formula & symmetry & case & functional & remark & result \\
\hline
Sc4As3Te & Cmmm & - & DFT (r2SCAN) & - & maximum phonon frequency 280 cm⁻¹; mean phonon frequency 173 cm⁻¹; θ$_D$ (from mean phonon frequency) 332 K; width of the largest phonon bandgap 0 cm⁻¹; ZPE 32.1 meV atom⁻¹; specific isochoric heat capacity c$_v$ at T = 298 K 0.352 J/g·K \\
KPaPtTe$_3$ & Cmcm, no. 63 & - & r²SCAN+rVV10 & - & centroid of the occupied Pa 5f PDOS (E$_{VBM}$ = 0) -1.39 eV; 5s-projected electron count per Te site in the occupied bands 1.7; centroid of the occupied Te 5s PDOS (E$_{VBM}$ = 0) -11.48 eV; 5p-projected electron count per Te site in the occupied bands 4.3; centroid of the occupied Te 5p PDOS (E$_{VBM}$ = 0) -3.12 eV \\
Ni$_4$ScZn & F-43m, no. 216 & - & DFT (PBEsol) & without LO-TO splitting & maximum zone-center phonon frequency (no LO-TO splitting) 395 cm⁻¹ \\
Cl$_3$O$_{10}$Se$_2$Tb$_5$ & C2/m, no. 12 & - & DFT (r2SCAN) & - & hole effective mass along the b axis 0.69 m_0; m$_h$* (∥ a) 18 m_0 \\
AgAlZr & P-62m, no. 189 & - & DFT-LDA & - & DOS within ~0.2 eV of E$_F$ 0.402 states/eV per atom \\
ordered Ca$_3$Fe$_2$Hf$_{0.25}$Zr$_{1.75}$SiO$_{12}$ & P-1, no. 2 & - & r²SCAN+U & - & volumetric mass density 4.34 g/cm3; energy relative to competing phases 0 meV atom⁻¹ \\
YHf5N6 & C2/m & neutral N interstitial, 36-atom cell, from the pure elements & rMS-RPBEl & doubtful: it includes the strain energy of another functional's geometry & defect formation energy 2.71 eV \\
KPtF6 & R-3m & - & DFT (r2SCAN) & - & E$_{coh}$ with spin-orbit coupling 3.38 eV/atom \\
Au$_2$Ca$_8$Rh$_3$ & Cmmm, no. 65 & - & DFT (r2SCAN) & - & modulus of rigidity 17.9 GPa; Young's modulus (Y) 47.2 GPa; lateral contraction ratio ν 0.32; volumetric mass density 4.95 g/cm3; bulk modulus of elasticity 44.0 GPa; universal elastic anisotropy index 1.1 \\
As$_2$STe$_2$ & R-3m, no. 166 & P = 4 GPa & evGW0@r²SCAN & - & calculated direct band gap 0.590 eV \\
GeY$_2$Zn$_5$ & Cmcm, no. 63 & - & DFT (r2SCAN) & - & imaginary dielectric function ε$_2$ (interband only) at 3 eV 17; imaginary dielectric function ε$_2$ (interband only) at 5 eV 8.5 \\
BiGaTe & Cm, no. 8 & bismuth vacancy (V$_\text{Bi}$), Wyck. 2a, frac. coords. 0 0 0 & DD-RSH-CAM & - & ε(0/+1) − E$_v$ 0.23 eV; E$_c$ − ε(0/+1) 1.37 eV; ε(-1/0) − E$_v$ 1.01 eV; E$_c$ − ε(-1/0) 0.59 eV \\
Au$_6$N$_3$Ti$_4$ & R-3m, no. 166 & - & DFT (r2SCAN) & - & volume 13.8 A^3/atom \\
rhombohedral AlBiO$_3$ & - & (0001) slab & r²SCAN+rVV10 & - & surface formation energy 1.49 J/m^2 \\
La$_3$RuSi & Pm-3m, no. 221 & - & PET-OMAD-S (machine-learned potential) & - & compression modulus 53 GPa \\
Ge$_4$O$_4$Se$_6$Si & I-4, no. 82 & - & DFT (r2SCAN) & - & volume 28.8 A^3/atom \\